First-principles data

Formula  Symmetry  Case  Functional  Remark  Result
C8H14CuO12  P21  -  r2SCAN+rVV10  -  shear modulus G 10.8 GPa; tensile modulus 28.6 GPa; negative ratio of transverse to axial strain 0.32; theoretical density 2.03 g/cm^3; bulk modulus B 23.0 GPa; universal anisotropy index A^U 4.0
shandite-type Ni3Pb2Se2  R-3m  -  DFT-r2SCAN  -  E_form -0.27 eV/atom
ordered ZnTe0.5S0.5  No. 115  -  DFT-r2SCAN  -  electron density-of-states effective mass 0.17 m₀; N_C (300 K) 1.8e+18 cm⁻³; energy offset of the second conduction band from the first 1.59 eV; hole effective mass m_h* 0.46 m₀; density of states effective mass of holes 1.4 m₀; VB effective density of states at 300 K 4e+19 cm⁻³
Cu2MnSnTeSe3  No. 8  -  r2SCAN+rVV10 shifted to the HSE06 gap  -  static refractive index n(0) 3.23; high-frequency dielectric constant 10.4; optical constant n at 589 nm 3.08; zero-frequency electronic birefringence Δn(0) 0.244; refractive-index anisotropy at 589 nm 0.585; photon energy hν at the 1 per micron onset of direct absorption 0.86 eV
Y2Pd5Ga4  No. 69  -  DFT-r2SCAN  -  avg. Bader charge (Y) 1.81 e; avg. Bader charge (Pd) -0.86 e; avg. Bader charge (Ga) 0.17 e
Mg7Au2Ga  No. 156  -  DFT-r2SCAN  -  electronic density of states N(E_F) with SO coupling 0.35 per eV per atom
BaSb2O6  No. 162  Co replacing Sb (CoSb)  r2SCAN with HSE06 band edges  further charges may be stable  full width at half maximum of the emission band at 300 K for electron capture at charge 0 0.58 eV
NpSn2Cl8  No. 12  -  r2SCAN+rVV10 shifted to the HSE06 gap  -  index of refraction for b-polarized light (589 nm) 2.08; n(589 nm) at 42° from c 2.09; real part of the refractive index at 589 nm with the electric field 24° off the a axis 2.17